{"formula": "tetragonal Na₂Fe₂OTe₂", "sg": "I4/mmm", "xc": "PBEsol", "elastic stiffness coefficient c13 [GPa]": 26.65, "elastic stiffness coefficient c33 [GPa]": 52.97, "elastic stiffness coefficient c44 [GPa]": 13.80, "largest local spin magnetic moment μ_spin [Bohr magnetons]": 3.211, "Hill-averaged Poisson ratio": 0.317, "isotropic aggregate V_P [km/s]": 3.638}
{"formula": "Al4SnSe7", "sg": "Pc", "case": "Se on Al's site", "xc": "HSE06", "(3+/2+) thermodynamic transition level above the valence band edge [eV]": 0.25, "(3+/2+) thermodynamic transition level below the conduction band edge [eV]": 2.96, "(2+/1+) thermodynamic transition level above the valence band edge [eV]": 0.36, "(2+/1+) thermodynamic transition level below the conduction band edge [eV]": 2.85, "(1+/0) thermodynamic transition level above the valence band edge [eV]": 0.91, "(1+/0) thermodynamic transition level below the conduction band edge [eV]": 2.30}
{"formula": "rhombohedral W-Cr compound W₇Cr₆", "sg": "R3̄m", "xc": "r2SCAN", "remark": "metallic, and in good metals electrons carry most of the heat", "bulk/shear modulus ratio": 3.38, "longitudinal wave speed c_L [km/s]": 5.36, "transverse speed of sound [km/s]": 2.47, "average sound velocity [km/s]": 2.78, "Debye characteristic temperature [K]": 344, "minimum lattice thermal conductivity [W/(m·K)]": 0.99}
{"formula": "orthorhombic indium gallium nitride (InGa₂N₃)", "sg": "Cmc2₁", "case": "magnesium atom occupying a gallium lattice site, in equilibrium with the host's decomposition products", "xc": "r²SCAN with HSE06 band edges", "remark": "further charges may be stable", "E_form at the VBM (q = 0) [eV]": 1.94, "E_form at the VBM (q = -1) [eV]": 2.07}